BaNiZnF₆ [P312, #149] | MACE-MPA-0 (machine-learned potential) | lowest optical phonon frequency at Γ (imaginary shown as negative): 77.47 1/cm
Sr8Fe8O23 [I4/mmm] | HSE06 | largest absolute integrated magnetization in any Fe atomic sphere: 3.75 μ_B | largest absolute integrated magnetization in any O atomic sphere: 0.13 μ_B